Calculated properties

monoclinic BiScO₃, at T = 300 K | DFT (r2SCAN) | phonon frequency below which 50% of the heat is carried for a grain size of 100 nm: 67 cm^-1 | phonon frequency below which 90% of the heat is carried for a grain size of 100 nm: 283 cm^-1
Li₂Pt(IO₃)₆ in #143, Ptᵢ center | DD-RSH-CAM (remark: further charges may be stable) | E(+1/0) - E_VBM: 4.07 eV | E_CBM - E(+1/0): 0.84 eV
Sc₃Co₂Ge₇ in #65 | DFT (r2SCAN) | interband contribution to ε2 at 0.5 eV: 59 | interband contribution to ε2 at 0.75 eV: 32 | interband contribution to ε2 at 1 eV: 30 | interband contribution to ε2 at 1.25 eV: 27 | interband contribution to ε2 at 1.5 eV: 28 | interband contribution to ε2 at 2 eV: 27
Na₂Sc₂TiS₆ in #12 | r2SCAN shifted to the HSE06 gap | RI (long-wavelength limit): 2.55 | electronic part of the relative permittivity (εel): 6.49 | index of refraction n for 589 nm light: 2.97 | optical birefringence (λ → ∞): 0.336 | Δn(589 nm): 0.665 | lowest photon energy with direct absorption coefficient α_dir ≥ 1 μm⁻¹: 2.29 eV
TlBiTe2 in R-3m, Bi on Tl's site, in the growth that favours it most | r2SCAN+rVV10 with HSE06 band edges (remark: further charges may be stable) | formation energy at the VBM for charge state +2: -0.24 eV | formation energy at the VBM for charge state +1: 0.42 eV | formation energy at the VBM for charge state 0: 1.09 eV
LaPt₂Al₂ in #123, lattice parameters set to LaPt₂Zn₂ values | DFT-PBEsol | bulk resistivity at room temperature: 21 micro-ohm cm
K₅SnSb₃ in #14 | r2SCAN+rVV10 | E_above_hull: 0.0 meV per atom | cohesion energy: 2.39 eV per atom | crystal density: 3.33 g/cm^3 | energy of formation including the spin-orbit interaction: -0.561 eV per atom
Sc₃Rh₄Zn in #166 | DFT (r2SCAN) (remark: metallic, and in good metals electrons carry most of the heat) | bulk/shear modulus ratio: 2.41 | longitudinal acoustic velocity: 5.49 km/s | vt: 2.84 km/s | mean sound velocity vm: 3.17 km/s | Debye temperature: 378 K | minimal lattice thermal conductivity (k_min): 0.99 W/m-K